{"compound": "Ba(PF6)F", "space_group": "P-1", "method": "r²SCAN", "highest phonon frequency [cm-1]": 918, "highest longitudinal phonon frequency at gamma [cm-1]": 915, "mean phonon frequency [cm-1]": 363, "Debye temperature of the mean phonon frequency [K]": 696, "widest phonon gap [cm-1]": 148, "zero point energy [meV/atom]": 67.4}